Compound, Space group, Case, Functional, Remark, Result
TaNbB2, P4/mmm, -, PBEsol+DMFT, -, electronic specific heat coefficient 1.784 mJ/(mol K²)
HfBi2, Pnnm, -, "r²SCAN+rVV10, quasi-harmonic to first order, at constant pressure, with the electrons' part, if any", -, r2SCAN isobaric heat capacity at 300 K 75.3 J/(mol K)
KCr3S5, C2/m, -, r2SCAN meta-GGA, -, Cv (T = 50 K) 33.3 J/(mol K); Cv (T = 100 K) 100.8 J/(mol K); Cv (T = 200 K) 174.6 J/(mol K); Cv (T = 298 K) 199.8 J/(mol K); Cv (T = 600 K) 217.8 J/(mol K); Cv (T = 1000 K) 222.3 J/(mol K)
Cr4CP2, P-62m, -, r2SCAN meta-GGA, -, hull distance 26 meV per atom; cohesive energy per atom 4.37 eV/atom; electronic DOS g(EF) 0.35 per eV per atom; bare Sommerfeld coefficient 5.74 mJ/(mol K²); theoretical density 5.66 g/cm3
CaSc2Ni9, R-3m, -, r2SCAN meta-GGA, -, hull distance 0.0 meV per atom; cohesive energy per atom 4.65 eV/atom; electronic DOS g(EF) 0.71 per eV per atom; bare Sommerfeld coefficient 20.2 mJ/(mol K²); theoretical density 6.86 g/cm3
SrMo3O6(PO4)2, P21/m, -, r²SCAN+U, -, Cv (T = 50 K) 62 J/(mol K); Cv (T = 100 K) 154 J/(mol K); Cv (T = 200 K) 274 J/(mol K); Cv (T = 298 K) 342 J/(mol K); Cv (T = 600 K) 438 J/(mol K); Cv (T = 1000 K) 474 J/(mol K)
Ti3Au2Al, P4/mmm, -, r2SCAN meta-GGA, -, hull distance 64 meV per atom; cohesive energy per atom 4.52 eV/atom; electronic DOS g(EF) 0.56 per eV per atom; bare Sommerfeld coefficient 7.98 mJ/(mol K²); theoretical density 9.37 g/cm3; formation energy per atom including spin-orbit coupling -0.467 eV/atom
NbAl8, I4/mmm, -, PBEsol+DMFT, -, electronic specific heat coefficient 14.499 mJ/(mol K²)
GaRhO3, R-3, -, r2SCAN meta-GGA, -, 50 K vibrational entropy 2.5 J/(mol K); 100 K vibrational entropy 14.5 J/(mol K); 200 K vibrational entropy 48.0 J/(mol K); 298 K vibrational entropy 80.0 J/(mol K); 600 K vibrational entropy 153.0 J/(mol K); 1000 K vibrational entropy 213.5 J/(mol K)
Ti3TaPd, C2/m, -, r2SCAN meta-GGA, -, hull distance 74 meV per atom; cohesive energy per atom 5.42 eV/atom; electronic DOS g(EF) 0.81 per eV per atom; bare Sommerfeld coefficient 9.50 mJ/(mol K²); theoretical density 8.64 g/cm3; formation energy per atom including spin-orbit coupling -0.204 eV/atom
CaRhGe3, Cmmm, -, r2SCAN meta-GGA, -, hull distance 73 meV per atom; cohesive energy per atom 4.36 eV/atom; electronic DOS g(EF) 0.40 per eV per atom; bare Sommerfeld coefficient 4.70 mJ/(mol K²); theoretical density 6.01 g/cm3
Pt2Mo-type MoNi2, -, -, GGA-PBEsol, -, lowest q = 0 optical phonon frequency ν_opt (minus sign if imaginary) 161.2 cm^-1; directionally averaged linear coefficient of thermal expansion (CTE) at 300 K 8.199 ppm/K; Grüneisen parameter at 300 K 1.938; isobaric heat capacity at 300 K 71.67 J/(mol K); entropy at 298.15 K 85.77 J/(mol K)
Hf2Hg, I4/mmm, -, r2SCAN meta-GGA, -, hull distance 0.0 meV per atom; cohesive energy per atom 4.56 eV/atom; electronic DOS g(EF) 0.70 per eV per atom; bare Sommerfeld coefficient 4.95 mJ/(mol K²); theoretical density 14.35 g/cm3; formation energy per atom including spin-orbit coupling -0.214 eV/atom
CaRhN, P4/mmm, "(110) slab, 5.0 Å thick", PBEsol+DMFT, -, electronic specific heat coefficient 4.134 mJ/(mol K²)
B2 HfRu, -, -, r2SCAN meta-GGA, -, 50 K vibrational entropy 5.0 J/(mol K); 100 K vibrational entropy 21.0 J/(mol K); 200 K vibrational entropy 48.4 J/(mol K); 298 K vibrational entropy 66.8 J/(mol K); 600 K vibrational entropy 100.6 J/(mol K); 1000 K vibrational entropy 126.0 J/(mol K)
Pd7Al, Fm-3m, on the lattice of Ag7Al, PBEsol+DMFT, -, electronic specific heat coefficient 28.544 mJ/(mol K²)
MnFe, Cmmm, -, PBEsol+DMFT, -, electronic specific heat coefficient 14.762 mJ/(mol K²)
LaZrNi2Ge2, P-3m1, -, PBEsol+DMFT, -, electronic specific heat coefficient 10.626 mJ/(mol K²)
Li4Ag4Al, I4/mmm, -, r2SCAN meta-GGA, -, hull distance 28 meV per atom; cohesive energy per atom 2.54 eV/atom; electronic DOS g(EF) 0.32 per eV per atom; bare Sommerfeld coefficient 6.66 mJ/(mol K²); theoretical density 5.65 g/cm3
Na2BeF4 (disodium tetrafluoroberyllate), Ama2, element: Na, "a learned potential, harmonic, at constant volume, on a structure that the potential relaxed and DFT didn't", -, harmonic heat capacity at 298 K by a learned potential 137.9 J/(mol K)
Sr2TiNbO6, I4/m, -, PET-OMAD-S (machine-learned potential), -, entropy at 298.15 K 216.4 J/(mol K)
amorphous 65.8SiO2·21.5Al2O3·12.8P2O5, -, -, r²SCAN+rVV10, a learned potential made the glass, phonon entropy at 300 K 1.73 k_B per atom; vibrational zero-point energy 102 meV per atom
Ni14GaSb, P4/mmm, -, r2SCAN meta-GGA, -, hull distance 42 meV per atom; cohesive energy per atom 4.47 eV/atom; electronic DOS g(EF) 1.11 per eV per atom; bare Sommerfeld coefficient 41.8 mJ/(mol K²); theoretical density 9.38 g/cm3; formation energy per atom including spin-orbit coupling -0.059 eV/atom
AgZnGa, I4mm, -, r2SCAN meta-GGA, -, hull distance 75 meV per atom; cohesive energy per atom 2.35 eV/atom; electronic DOS g(EF) 0.22 per eV per atom; bare Sommerfeld coefficient 1.59 mJ/(mol K²); theoretical density 8.23 g/cm3
Zr4C2SbAs, P-6m2, -, r2SCAN meta-GGA, -, hull distance 48 meV per atom; cohesive energy per atom 6.45 eV/atom; electronic DOS g(EF) 0.62 per eV per atom; bare Sommerfeld coefficient 11.68 mJ/(mol K²); theoretical density 7.05 g/cm3; formation energy per atom including spin-orbit coupling -1.023 eV/atom
wurtzstannite CZGeS (Cu2ZnGeS4), -, -, r2SCAN meta-GGA, -, 50 K vibrational entropy 24.8 J/(mol K); 100 K vibrational entropy 76.8 J/(mol K); 200 K vibrational entropy 169.6 J/(mol K); 298 K vibrational entropy 237.6 J/(mol K); 600 K vibrational entropy 369.6 J/(mol K); 1000 K vibrational entropy 469.6 J/(mol K)
Hf2TaFe5B2, P4/mbm, -, r2SCAN meta-GGA, -, hull distance 166 meV per atom; cohesive energy per atom 5.93 eV/atom; electronic DOS g(EF) 0.17 per eV per atom; bare Sommerfeld coefficient 3.9 mJ/(mol K²); theoretical density 11.84 g/cm3; formation energy per atom including spin-orbit coupling -0.297 eV/atom
VW3S3Se5, P3m1, -, PBEsol+DMFT, -, electronic specific heat coefficient 14.28 mJ/(mol K²)
ScNi3, Pm-3m, -, r2SCAN meta-GGA, -, hull distance 38 meV per atom; cohesive energy per atom 4.86 eV/atom; electronic DOS g(EF) 0.72 per eV per atom; bare Sommerfeld coefficient 6.80 mJ/(mol K²); theoretical density 7.41 g/cm3
HfTi3In2C2, P3m1, -, r2SCAN meta-GGA, -, hull distance 18 meV per atom; cohesive energy per atom 5.84 eV/atom; electronic DOS g(EF) 0.27 per eV per atom; bare Sommerfeld coefficient 5.12 mJ/(mol K²); theoretical density 7.62 g/cm3; formation energy per atom including spin-orbit coupling -0.785 eV/atom
CsYCdTe3, Cmcm, -, r²SCAN+rVV10, -, 50 K vibrational entropy 61.2 J/(mol K); 100 K vibrational entropy 136.8 J/(mol K); 200 K vibrational entropy 231.0 J/(mol K); 298 K vibrational entropy 289.2 J/(mol K); 600 K vibrational entropy 392.4 J/(mol K); 1000 K vibrational entropy 468.6 J/(mol K)
TiPt4Al3, P4/mmm, -, PBEsol+DMFT, -, electronic specific heat coefficient 11.664 mJ/(mol K²)